hybrid DFT (HSE06) run on francium palladium platinum oxide Fr2PdPtO4 (space group Amm2) finished: density of states within about 0.4 eV of the Fermi level = 0.444 states/eV per atom, energy of mixing from FrPtO2 and FrPdO2 in the Cmcm structure = -7.695 meV/atom
hybrid DFT (HSE06) run on Ir-Al compound Ir7Al (space group Fm-3m), V_Ir× (next to 12 Ir), 32-site supercell finished: density of states within about 0.4 eV of the Fermi level = 0.491 states/eV per atom
DFT (r2SCAN) run on CuAuIn4 (space group I422) finished: density of states within about 0.4 eV of the Fermi level = 0.330 states/eV per atom
DFT (r2SCAN) run on NbMo2ReS8 (space group Pmm2), neutral Nb-on-Mo antisite (site 1 of 2), 24-atom cell finished: density of states within about 0.4 eV of the Fermi level = 0.294 states/eV per atom
SOGGA11 run on Cu-Al compound CuAl6 (space group I4/mmm), Co_Cu, on 1 of 5 sublattice sites finished: density of states within about 0.4 eV of the Fermi level = 0.358 states/eV per atom
MGGAC run on ordered Hf0.5Ti0.5N (space group R-3m), Hf_Ti×, 28-site supercell finished: density of states within about 0.4 eV of the Fermi level = 0.371 states/eV per atom
DFT-PBEsol run on scandium indium carbide Sc2InC (space group R-3m), Zn_In, on 1 of 7 sublattice sites finished: density of states within about 0.4 eV of the Fermi level = 0.571 states/eV per atom
hybrid DFT (HSE06) run on tantalum molybdenum nitride Ta3MoN2 (space group P-3m1), ordered P-3m1 structure with 25% unlike-atom pairs finished: density of states within about 0.4 eV of the Fermi level = 0.452 states/eV per atom